First-principles data

Formula & Symmetry & Functional & Orbital moments (spins along c, Cr) [μB] & Orbital moments (spins along a, Cr) [μB] \\
\hline
rhombohedral FrCrC$_{2}$O$_{6}$ & No. 148 & r²SCAN + SOC & -0.027 & -0.027 \\